DFT results

We ran N12 on Sc2CrF8 (scandium chromium fluoride) (C2/m, no. 12) and found that its CBM effective mass is 3.21 m_0.